Compound	Space group	Method	Result
W4Al3	I4/mmm	DFT (PBEsol)	conventional cell volume (14 atoms) 213.8 Å³; volume per atom 15.27 Å³
Hg4ZnS2Te3	R3m	hybrid DFT (HSE06)	conventional cell volume (hexagonal axes) 905.6 Å³; number of atoms in the cell 30